First-principles data

crystal & symmetry & method & remark & result \\
\hline
Ti$_2$MoHfO$_8$ & P422 & GGA-PBE & - & volume of the conventional unit cell 123.5 Å³; number of formula units Z 1 \\
VTaIn$_2$O$_8$ & Amm2 & GGA-PBE & - & conventional cell volume (24 atoms) 355.5 Å³ \\
InZr$_2$Sc & I4/mmm & r²SCAN & - & unit cell volume 180.2 Å³; number of formula units Z 2; volume per atom 22.52 Å³ \\
AuSi$_6$F$_5$ & Cmcm & LDA & doubtful: it relaxed to a cell whose proportions differ from the given one's by over 8% & volume of the unit cell (48 atoms) 924.7 Å³; volume per atom 19.26 Å³ \\
Ni4SnGeS8 & F-43m & GGA-PBEsol & - & volume of the unit cell 953.6 Å³; number of formula units Z 4 \\
AlTa$_4$C$_3$ & P6$_3$/mmc & rev-vdW-DF2 & - & unit-cell volume (Z = 2) 203.7 Å³; volume per atom 12.73 Å³ \\
CdNaKO$_2$ & C2/m & LDA & - & unit cell volume (Z = 4) 322.6 Å³ \\
InPdSr$_4$ & C2/c & r²SCAN & - & cell volume V 925.0 Å³; number of atoms in the cell 24 \\
In$_3$BaNaP$_4$ & P$\bar{4}$3m & GGA-PBE & - & cell volume V 269.2 Å³; number of formula units Z 1 \\
diniobium pentoxide (Nb$_2$O$_5$) & Pmmn & GGA-PBEsol & - & unit cell volume 194.1 Å³; number of formula units Z 2 \\
Pb5S2Se3 & C2/m & MACE-MPA-0 (machine-learned potential) & - & unit cell volume 580.8 Å³; number of formula units Z 2 \\
Al4AsS3 & I4/mmm & LDA & - & volume of the conventional unit cell 266.7 Å³; number of atoms in the cell 16 \\
ZnCdSe$_2$ & P$\bar{4}$m2 & GGA-PBE & - & cell volume V 106.4 Å³; number of formula units Z 1 \\
Al$_4$ScY & Pmma & GGA-PBEsol & - & unit cell volume (Z = 2) 226.1 Å³ \\
sodium aurate (NaAuO$_2$) & C2/m & HSE & - & unit cell volume 109.0 Å³; number of formula units Z 2 \\
Ni$_2$ZnO$_4$ & Imma & r2SCAN+U & - & volume of the unit cell (Z = 4) 284.5 Å³ \\